Simulation summary

MgCdTe2 in Pmn21 | r2SCAN | Frohlich mass (hole) 0.67 m_e | Frohlich mass (electron) 0.17 m_e